TiPd₂ (I4/mmm), +3% axial strain in the [100] direction / r²SCAN (remark: doubtful) / E_strained − E_unstrained: -5.821 meV/atom